Compound, Space group, System, Theory, Remark, Result
Sr2LuNbO6, P21/c, "neutral Lu vacancy, 40-atom cell", DD-RSH-CAM, -, calculated gap between the highest occupied and lowest unoccupied levels 2.326 eV; total spin moment per cell 3 Bohr magnetons; maximum site-projected spin moment 0.648 Bohr magnetons
Sr4RuGaO8, No. 65, "V_O⁰ defect (next to 1 Ru), cell size N_atoms = 28", HSE12s, not the ground state, calculated gap between the highest occupied and lowest unoccupied levels 1.470 eV; total spin moment per cell 6 Bohr magnetons; maximum site-projected spin moment 2.219 Bohr magnetons
Ba2Bi2Se5, No. 164, "As_Se defect (next to 3 Bi), on 1 of 20 sublattice sites", HSE06+D3(BJ), -, calculated gap between the highest occupied and lowest unoccupied levels 0.398 eV; total spin moment per cell 1 Bohr magnetons; maximum site-projected spin moment 0.410 Bohr magnetons
Hf2Co12Si7, P-6, "Pt substituting for Co (4-fold site), 1 in 24", AM05, -, calculated gap between the highest occupied and lowest unoccupied levels 0.000 eV
NaMg7C12, No. 2, distant dopant pair, optB86b-vdW, -, calculated gap between the highest occupied and lowest unoccupied levels 0.000 eV
Ga8PAs4Sb3, No. 160, -, GAM, -, calculated gap between the highest occupied and lowest unoccupied levels 0.000 eV
ZrSnS3Se, No. 12, "Sb_Sn defect (next to 4 S and 2 Se), on 1 of 4 sublattice sites", DFT-HSE06, -, calculated gap between the highest occupied and lowest unoccupied levels 0.000 eV
MgCuP, No. 129, "Si_P defect, 25% Si substitution", DFT-HSE06, -, calculated gap between the highest occupied and lowest unoccupied levels 0.000 eV
V2O5, No. 2, "Re_V defect (5-fold site), on 1 of 8 sublattice sites", DFT-HSE06, -, calculated gap between the highest occupied and lowest unoccupied levels 1.145 eV; total spin moment per cell 2 Bohr magnetons
monoclinic WO3, P21/c, "Zr substituting for W (site 2 of 2), 1 in 8", TASK, -, calculated gap between the highest occupied and lowest unoccupied levels 0.000 eV
InGa3P3Sb, No. 156, "Zn_Ga defect (next to 1 P and 3 Sb), on 1 of 12 sublattice sites", DFT (LDA), -, calculated gap between the highest occupied and lowest unoccupied levels 0.000 eV
Zr2Sn2S3Se5, P3m1, "Te substituting for Se (site 2 of 5), 1 in 20", BEEF-vdW, -, calculated gap between the highest occupied and lowest unoccupied levels 0.169 eV